crystal & space group & system & theory & result & lab value \\
\hline
tetragonal K2AuCl4 & P4/mmm & - & r2SCAN+rVV10 & formation energy from the elements -1.51 eV atom⁻¹ & - \\
monoclinic InAlSe2Te & Cm & (001) in-plane biaxial strain of -0.8% & DFT-LDA & electronic density of states near the Fermi level (within about 0.2 eV) 0.108 states/eV per atom & - \\
tetragonal TaVMn2 & P4/mmm & - & r2SCAN meta-GGA & real permittivity ε′ at 633 nm 8.0; ε″(633 nm) 42 & - \\
orthorhombic Co6Al5Ge & Cmmm & - & r2SCAN meta-GGA & largest atomic magnetic moment 0.71 μ_B; Js 0.00 T; abs(P(EF)) 0.00 %; energy change from FM to the most stable non-FM ordering -26 meV per magnetic atom & - \\
orthorhombic Co4Ni & Immm & (100) in-plane biaxial strain of +1.2% & GGA-PBEsol & wavenumber of the lowest-lying optical phonon at the Brillouin zone centre (negative if imaginary) 118.9 cm⁻¹ & - \\
Fe6Rh3N & R-3m & - & r2SCAN meta-GGA & worst-axis resistivity scaling figure of merit ρ0 × λ 31.4 ×10⁻¹⁶ Ω m²; charge-current spin polarization Pj 74 % & - \\
ZrGe2O6 & C2/c & - & HSE06 hybrid DFT & calculated direct gap Eg^dir 6.07 eV; calculated band gap with SOC 6.05 eV & - \\
rhombohedral ordered Hf0.75Ti0.25O2 & R-3m & P = 15 GPa & r2SCAN meta-GGA & effective mass of electrons 2.44 m_0 & - \\
rhombohedral ordered InTe0.4Se0.2S0.4 (11-20) surface & R-3m & film thickness 8.3 Å & GGA-PBEsol & work function 4.26 eV & - \\
monoclinic Y4N2Te2Se & C2/m & holes & HSE06+SOC & 600 K Seebeck coefficient when doped to 1e+18 carriers per cubic centimeter 578 μV K⁻¹; 600 K Seebeck coefficient when doped to 1e+19 carriers per cubic centimeter 381 μV K⁻¹; 600 K Seebeck coefficient when doped to 1e+20 carriers per cubic centimeter 192 μV K⁻¹; 600 K Seebeck coefficient when doped to 1e+21 carriers per cubic centimeter 49 μV K⁻¹ & - \\
orthorhombic TiNbGe2Si2 & F222 & - & GGA-PBEsol & bulk modulus 156 GPa & - \\
bowieite (Rh2S3) & - & - & GGA-PBE & formation energy from the elements -0.48 eV atom⁻¹ & formation enthalpy -243 kJ/mol, or -0.504 eV/atom (orthorhombic, 298 K) \\
Rh2NbGe & I4/mmm & - & r2SCAN meta-GGA & reflectance at a wavelength of 450 nm 54 %; reflectance at a wavelength of 550 nm 52 %; reflectance at a wavelength of 633 nm 53 %; reflectance at a wavelength of 650 nm 52 % & - \\
monoclinic CsCu2Sc3Te6 & C2/m & - & HSE06+SOC & Seebeck coefficient S of the undoped material at room temperature along the principal axis of lowest conductivity 215 μV K⁻¹; Seebeck coefficient S of the undoped material at 600 K along the principal axis of lowest conductivity 126 μV K⁻¹; Seebeck coefficient S of the undoped material at 900 K along the principal axis of lowest conductivity 115 μV K⁻¹ & - \\
CoInSn & F-43m & - & GGA-PBEsol & electronic density of states near the Fermi level (within about 0.2 eV) 0.741 states/eV per atom; average band velocity magnitude at EF 5.653 10⁵ m/s; Hill shear modulus 45.99 GPa; polycrystalline Young's modulus (Hill) 120.6 GPa; elastic modulus C11 177.3 GPa; elastic modulus C12 71.43 GPa & - \\
rhombohedral La3MnNi8 & R3m & - & r2SCAN+SOC & spin magnetisation 0.33 T & - \\
MnPdO4 & C2/m & - & r2SCAN+U+rVV10 shifted to the HSE06 gap & absorption threshold for vertical transitions at α = 1 μm⁻¹ 3.21 eV; calculated E_onset − Eg 0.44 eV; absorption threshold for vertical transitions at α = 10 μm⁻¹ 3.38 eV; direct optical absorption coefficient α at λ = 589 nm 0.00 per μm; ideal solar cell efficiency η (thickness L = 0.5 μm, direct absorption) 3.0 % & - \\
BaAg2SnSeS3 & P1 & F on S's site, site 1a at 0.56 0.65 0.48, in the growth that favours it most & r2SCAN+rVV10 with HSE06 band edges & formation energy at the VBM for charge state +1 1.62 eV; formation energy at the VBM for charge state -1 2.12 eV & - \\
InGaN2 & Pmc21 & Mg on In's site & r2SCAN with HSE06 band edges & (0/-1) charge transition level above the VBM 0.05 eV; (0/-1) charge transition level below the CBM 1.54 eV & - \\
orthorhombic Sc3Ni4Ge2Si2 & Immm & - & r2SCAN meta-GGA & real permittivity ε′ at 633 nm 4.1; ε″(633 nm) 21 & - \\
orthorhombic Ba2PtSi (0 1 0) surface & Amm2 & film thickness 7.5 Å & r2SCAN meta-GGA & mean nearest-neighbour (NN) spacing 2.754 angstrom; separation of the film's two opposite outermost atomic planes 5.364 angstrom; minimum nearest-neighbour distance 2.341 angstrom & - \\
tetragonal Ca4ScZn5 & P4/mmm & - & r2SCAN meta-GGA & D(EF) 0.62 per eV per atom & - \\
Cu6AgAu5 & Cmmm & - & r2SCAN meta-GGA & average QTAIM charge of Cu 0.33 e; average QTAIM charge of Ag 0.02 e; average QTAIM charge of Au -0.40 e & - \\
Ni3Si (100) [Pm-3m]/HfTe5 (010) [Cmcm] interface & - & - & r2SCAN+rVV10 & work of interfacial separation 1.73 J m-2; shortest interfacial contact distance 2.35 angstrom; work function difference (Ni3Si minus HfTe5) 0.48 eV & - \\